First-principles data

Formula	Symmetry	Case	Method	Remark	Result
Mg6CdZnO8	P4/mmm	Li on Zn's site	r2SCAN with HSE06 band edges	-	(0/−1) CTL above the VBM 0.04 eV; (0/−1) CTL below the CBM 2.92 eV
Ga₄SnS₇	Pc, no. 7	point defect V_Sn	r2SCAN with HSE06 band edges	further charges may be stable	(−1/−2) CTL above the VBM 1.25 eV; (−1/−2) CTL below the CBM 1.99 eV
Ag2SiSe3	P21/c	interstitial H	DD-RSH-CAM	-	(+1/−1) CTL above the VBM 1.25 eV; (+1/−1) CTL below the CBM 0.92 eV
strontium thiocyanate (Sr(SCN)₂)	C2/c, no. 15	point defect S_N	hybrid DFT (HSE06)	-	(−2/−3) CTL above the VBM 4.97 eV; (−2/−3) CTL below the CBM 0.04 eV
La3BO3N2	Pnma	N on O's site, site 4c at 0.4 0.25 0.42	hybrid DFT (HSE06)	-	(0/−1) CTL above the VBM 0.68 eV; (0/−1) CTL below the CBM 1.47 eV
IGZO (InGaZnO₄)	P2/m, no. 10	N_O-V_In associate, atomically ordered alloy	DFT (r2SCAN)	-	(+1/0) CTL above the VBM 1.25 eV; (0/−3) CTL above the VBM 1.52 eV
ordered Ge₀.₄₃₇₅Si₀.₅₆₂₅	Pm, no. 6	point defect N_Ge, Wyckoff position 1b at (0.38, 0.5, 1.0)	hybrid DFT (HSE06)	further charges may be stable	(0/−1) CTL above the VBM 0.58 eV; (0/−1) CTL below the CBM 0.41 eV
CaAl₂O(BO₃)₂	R3̄c, no. 167	point defect Si_B	r2SCAN with HSE06 band edges	-	(+1/0) CTL above the VBM 3.17 eV; (+1/0) CTL below the CBM 3.41 eV; (0/−1) CTL above the VBM 4.77 eV; (0/−1) CTL below the CBM 1.82 eV